Formula & Space group & Functional & Result \\
\hline
La8Si3Te4S & #166 & r²SCAN+rVV10 & ρλ along the worst axis 36.8 ×10⁻¹⁶ Ω m² \\
MgZrGe & Pnma & r2SCAN & ρλ along the worst axis 35.3 ×10⁻¹⁶ Ω m² \\
Nb2TiGe6 & #21 & r2SCAN & ρλ along the worst axis 25.3 ×10⁻¹⁶ Ω m² \\
PbCuEr & #186 & r2SCAN & ρλ along the worst axis 124 ×10⁻¹⁶ Ω m² \\
Ru2LiO4 & #62 & r2SCAN & ρλ along the worst axis 312 ×10⁻¹⁶ Ω m² \\
BaPdSnSb & Cmcm & r²SCAN+rVV10 & ρλ along the worst axis 47.4 ×10⁻¹⁶ Ω m² \\
Ni13Cu3 & Amm2 & r2SCAN & ρλ along the worst axis 8.70 ×10⁻¹⁶ Ω m²; degree of spin polarization of the current 76 % \\
VTaHf2Ge2 & #71 & r2SCAN & ρλ along the worst axis 21.6 ×10⁻¹⁶ Ω m² \\
ZnAg2Sr8 & #8 & r2SCAN & ρλ along the worst axis 64.5 ×10⁻¹⁶ Ω m²; degree of spin polarization of the current -14 % \\
GaFeRu2 & #123 & r2SCAN & ρλ along the worst axis 21.3 ×10⁻¹⁶ Ω m² \\
NdNi2Al3 & P6/mmm & r2SCAN & ρλ along the worst axis 12.3 ×10⁻¹⁶ Ω m² \\
SnAlZnSc & #47 & r2SCAN & ρλ along the worst axis 13.6 ×10⁻¹⁶ Ω m² \\